First-principles data

When Ti4ZnPN2 [P-6m2] is calculated with DFT (r2SCAN), the bare plasma frequency ωpl is 2.98 eV, the √⟨v_F²⟩ is 3.37 ×10⁵ m/s, the ρ·λ is 19.4 ×10⁻¹⁶ Ω m², the smallest intraband plasma frequency is 2.29 eV, the largest principal plasma frequency is 3.27 eV and the product of bulk resistivity and mean free path (ρ0λ) along the optimal axis is 16.2 ×10⁻¹⁶ Ω m².
We ran r2SCAN+rVV10 on PtAuCl₄ [P1̄, no. 2] and found that its heat of formation is -0.46 eV per atom.